DFT results

compound & space group & system & method & result & lab value \\
\hline
Al2PAs & R3m & (11-20) surface, 7.9 Å film & revPBE+D3(BJ) & E_vac − E_CBM 4.10 eV & - \\
ThRu2Sn2 & I4/mmm, tetragonal & - & r2SCAN & cell volume per atom 21.6 Å³ per atom & - \\
KCl & - & - & PBEsol & G_Hill 10.00 GPa; aggregate Young's modulus Y (VRH) 25.45 GPa; elastic constant C11 43.66 GPa; elastic constant C12 6.14 GPa; elastic constant C44 6.38 GPa; Poisson's ratio from the Hill-averaged bulk and shear moduli 0.273 & shear modulus = 9.47 GPa (300 K), Young's modulus = 25 GPa (cubic, polycrystal, 293 K), C11 = 40.5 GPa (298 K, isothermal), C12 = 6.6 GPa (rocksalt), C44 = 6.5 GPa (single crystal), Poisson's ratio = 0.278 (NaCl structure, polycrystal, 298 K, Voigt-Reuss-Hill average of single-crystal constants, from single-crystal elastic constants) \\
GaAlPSb & P3m1, trigonal & - & PET-OMAD-S (machine-learned potential) & B0 63 GPa & - \\
ordered In0.5Al0.5As & R3m, rhombohedral & - & r2SCAN+rVV10 & D_calc 4.79 g cm⁻³; energy above the convex hull of competing phases 25 meV/atom; atomization energy per atom 3.59 eV per atom & - \\
CuSeCl7 & P1 & - & r2SCAN+rVV10 & principal component of the electric field gradient at the copper nucleus -13.98 10²¹ V/m²; asymmetry parameter of the electric field gradient at the copper site 0.03; ν_NQR(⁶³Cu) 37.18 MHz; ⁶³Cu nuclear quadrupole coupling constant (NQCC) 74.35 MHz & - \\
NbSSe & R3m, rhombohedral & free-standing 2D crystal, 3 ML & PBE+D3(BJ) & energy of cleavage 0.61 J/m^2 & - \\
Ag2SnSiSe4 & I222, orthorhombic & - & r2SCAN+rVV10 & cell volume per atom 24.1 Å³ per atom & - \\
Na3VS4 & I-43m & - & r2SCAN & electronic dielectric constant 5.36; minimum optical vibrational frequency 74 cm-1; highest Γ-point phonon frequency including LO–TO splitting 494 cm-1; frequency of Na vibrating in phase with its periodic images 142 cm-1 & - \\
CsHg2AsI2 & P-4m2 & - & r2SCAN+rVV10 & electron density-of-states effective mass 0.13 mₑ; electron effective mass in the lightest direction 0.11 mₑ; maximum directional electron effective mass 0.20 mₑ; energy separation to the next conduction band at the CBM 1.75 eV; m*_DOS,h 2.77 mₑ; mh* along the lightest direction 0.85 mₑ & - \\
TiOSe & Pmmn, orthorhombic & - & r2SCAN+rVV10 & D_calc 4.60 g cm⁻³; energy above the convex hull of competing phases 85 meV/atom; atomization energy per atom 5.75 eV per atom & - \\
Bi8B27O36F9 & P1 & - & r2SCAN+rVV10 & cell volume per atom 13.2 Å³ per atom & - \\
Cs2RbLuF6 & Fm-3m, cubic & - & HSE06 & theoretical band gap Eg 8.20 eV & - \\
HfGe3O8 & Immm & - & PBEsol & G_Hill 113.1 GPa; aggregate Young's modulus Y (VRH) 290.2 GPa; highest Gamma-point phonon wavenumber of the calculated cell 853.3 cm-1; ΔE_mix vs. P42/mnm GeO2 and P42/mnm HfO2 69.17 meV/atom; Poisson's ratio from the Hill-averaged bulk and shear moduli 0.283; longitudinal sound velocity vl (polycrystalline) 7.256 km/s & - \\
TaWMoAl & F-43m & - & r2SCAN & density of states within about 0.2 eV of the Fermi energy 1.010 states/eV per atom; average vF 3.674 10⁵ m/s; G_Hill 39.72 GPa; aggregate Young's modulus Y (VRH) 112.5 GPa; elastic constant C11 229.6 GPa; elastic constant C12 220.3 GPa & - \\
ordered Mg0.5Zn0.5F2 & P21/c, monoclinic & - & r2SCAN & cell volume per atom 11.2 Å³ per atom & - \\
ZrSnS4 & P2/m, monoclinic & free-standing 2D crystal, 3 ML & PBE+D3(BJ) & energy of cleavage 0.37 J/m^2 & - \\
ScAg2Al & Fm-3m, cubic & - & PBEsol & ΔHf -0.37 eV per atom & - \\
LiCr2SbO6 & R3, rhombohedral & - & r2SCAN+U & cell volume per atom 10.3 Å³ per atom & - \\
MgAg3 & I4/mmm & (100) surface, 8.2 Å film & EAM (force field) & surface energy γ 0.80 J/m^2 & - \\
BaAu2S2 & I4/mmm, tetragonal & - & PBE & lowest optical phonon frequency at Γ (imaginary shown as negative) -104.4 cm-1 & - \\
Bi2S2IBr & P2/c, monoclinic & - & a calculation of effective masses (r2SCAN on HSE06+D3's structure, without spin-orbit coupling) & mean hole effective mass mh* 0.77 mₑ; electron density-of-states effective mass 0.64 mₑ; electron effective mass in the lightest direction 0.08 mₑ; maximum directional electron effective mass 2.48 mₑ; energy separation to the next conduction band at the CBM 0.05 eV; m*_DOS,h 0.82 mₑ & - \\
BN & P-6m2, hexagonal & free-standing 2D crystal, 1 layer thick & rev-vdW-DF2 & energy of cleavage 0.35 J/m^2 & - \\
LaMnCuGe2 & I-4m2, tetragonal & - & r2SCAN & maximum local magnetic moment 3.72 Bohr magnetons; saturation magnetic polarisation Js 0.49 T; magnitude of the spin polarization at the Fermi level 34 %; E(lowest non-FM order) − E(FM) 71 meV per magnetic atom & - \\